First-principles data

Crystal, Symmetry, Theory, Result
NbCr2, I4_1/amd, hybrid DFT (HSE06), unit-cell volume 162.1 Å³; number of atoms in the cell 12
EuSnP, P4/nmm, DFT (r2SCAN), unit-cell volume 159.1 Å³; number of formula units Z 2
CdGe4Te5, I4/mmm, PET-OMat-S (machine-learned potential), cell volume V 550.5 Å³; number of formula units Z 2
Ce2O2S, P-3m1, MACE-MPA-0 (machine-learned potential), volume of the conventional unit cell (5 atoms) 91.36 Å³